Simulation summary

Crystal  Symmetry  Case  Theory  ε⊥ (normal to the (11-20) plane) [%]
GaBr2I  P63/mmc, No. 194  under biaxial strain of -1% in the (11-20) plane  r2SCAN meta-GGA  2.551
Al2TeO6  P-31m  +3% biaxial strain in the (11-20) plane  HSE06 hybrid DFT  -1.847